Computed values

We ran PET-OMATPES (a learned potential that was trained on r²SCAN), at its own relaxed structure and not DFT's on YAu3 [Pmmn] and found that its unit-cell volume is 159.0 Å³ and its number of formula units Z is 2.
We ran r²SCAN on Ir2BaAs2 [No. 139] and found that its unit-cell volume (Z = 2) is 214.9 Å³.
When Mn2Sn [I4/mmm] is calculated with HISS (remark: doubtful), the unit-cell volume (Z = 2) is 115.1 Å³ and the volume per atom is 19.19 Å³.
We ran PET-OMAD-S (machine-learned potential) on Cd2MgS2Se [No. 156] and found that its unit-cell volume (6 atoms) is 150.8 Å³.
When VBiS2Se2 [No. 6] is calculated with PBE+D3(BJ), the unit-cell volume (6 atoms) is 133.5 Å³.
When CuAu-ordered GaInP2 [No. 115] is calculated with GFN1-xTB (tight binding), the unit-cell volume is 96.26 Å³ and the number of formula units Z is 1.
We ran GGA-PBEsol on lanthanum scandium oxide [No. 167] and found that its unit-cell volume (hexagonal axes) is 391.0 Å³ and its number of atoms in the cell is 30.
When AgCdCaBa [No. 38] is calculated with GGA-PBEsol, the unit-cell volume (8 atoms) is 256.5 Å³ and the volume per atom is 32.06 Å³.
When zinc tin antimonide [No. 115] is calculated with r²SCAN+rVV10, the unit-cell volume is 124.2 Å³ and the number of formula units Z is 1.
We ran LDA on SnV3N [No. 221] and found that its unit-cell volume is 61.60 Å³ and its number of formula units Z is 1.
When Hf12MgLi3N16 [No. 71] is calculated with r²SCAN, the unit-cell volume is 714.9 Å³, the number of formula units Z is 2 and the volume per atom is 11.17 Å³.
When 9R Li [R-3m] is calculated with r²SCAN, the unit-cell volume (hexagonal axes) is 188.9 Å³, the number of atoms in the cell is 9 and the volume per atom is 20.99 Å³.
When PaMn2AcO8 [No. 82] is calculated with r²SCAN+U, the unit-cell volume is 322.3 Å³, the number of atoms in the cell is 24 and the volume per atom is 13.43 Å³.
When eta2-AlCu is calculated with r²SCAN, the unit-cell volume is 273.8 Å³ and the number of formula units Z is 10.
When AuPd6Pt [No. 225] is calculated with optB86b-vdW, the unit-cell volume is 487.1 Å³ and the number of atoms in the cell is 32.
We ran SevenNet-l3i5 (machine-learned potential) on Zr4TaNbW2C8 [P-1] and found that its unit-cell volume (16 atoms) is 191.1 Å³.